Calculated properties

Within r2SCAN shifted to the HSE06 gap, Ba2Pd(AsO4)2 [C2/m, monoclinic] is found to have an onset of direct absorption at 1 per μm of 5.02 eV, a theoretical onset above band gap of 1.35 eV, an onset of direct absorption at 10 per μm of 5.53 eV, a direct absorption at 589 nm of 0.00 per μm and an efficiency of an ideal solar cell 0.5 μm thick by direct absorption of 0.0 %.
LiEu3SiO4Cl3 [Pmna, orthorhombic] was studied in r2SCAN shifted to the HSE06 gap, where its onset of direct absorption at 1 per μm equals 3.22 eV, its theoretical onset above band gap equals 0.41 eV, its onset of direct absorption at 10 per μm equals 3.68 eV, its direct absorption at 589 nm equals 0.00 per μm and its efficiency of an ideal solar cell 0.5 μm thick by direct absorption equals 2.9 %.
K3Sr2PuO6 [C2/m] was studied in r2SCAN shifted to the HSE06 gap, where its onset of direct absorption at 1 per μm equals 3.90 eV, its theoretical onset above band gap equals 0.74 eV, its onset of direct absorption at 10 per μm equals 5.20 eV, its direct absorption at 589 nm equals 0.00 per μm and its efficiency of an ideal solar cell 0.5 μm thick by direct absorption equals 0.4 %.
PbTcF6 [C2/m, monoclinic] was studied in r2SCAN shifted to the HSE06 gap, where its onset of direct absorption at 1 per μm equals 4.38 eV, its theoretical onset above band gap equals 0.03 eV, its onset of direct absorption at 10 per μm equals 6.13 eV, its direct absorption at 589 nm equals 0.00 per μm and its efficiency of an ideal solar cell 0.5 μm thick by direct absorption equals 0.0 %.